Simulation summary

Pd₂SrP₂ (P4/mmm, no. 123) by PET-OMat-S (machine-learned potential) -> volume of the unit cell 90.66 Å³, number of formula units Z 1, volume per atom 18.13 Å³